At the PBEsol+DMFT level, Pt4MoHf [Pmmm] shows a Sommerfeld coefficient of 8.394 mJ/(mol K²).
According to r²SCAN+U, FeCaBaF7 [P2/c] has a heat capacity at constant volume (50 K) of 49 J/(mol K), a heat capacity at constant volume (100 K) of 114 J/(mol K), a heat capacity at constant volume (200 K) of 187 J/(mol K), a heat capacity at constant volume (298 K) of 216 J/(mol K), a heat capacity at constant volume (600 K) of 240 J/(mol K) and a heat capacity at constant volume (1000 K) of 246 J/(mol K).
According to r²SCAN, Al4RuLaSi2 [P4/mmm] has a ΔE_hull of 5 meV atom⁻¹, a crystal binding energy relative to isolated atoms of 4.82 eV per atom, a DOS at the Fermi level of 0.35 per eV per atom, a bare electronic specific heat coefficient γ of 6.64 mJ/(mol K²) and a calculated density of 4.60 g/cm3.
According to r²SCAN+rVV10, Sr5As2OS [P4/mmm] has a vib. entropy (50 K) of 58.5 J/(mol K), a vib. entropy (100 K) of 151.2 J/(mol K), a vib. entropy (200 K) of 279.0 J/(mol K), a vib. entropy (298 K) of 361.8 J/(mol K), a vib. entropy (600 K) of 513.9 J/(mol K) and a vib. entropy (1000 K) of 627.3 J/(mol K).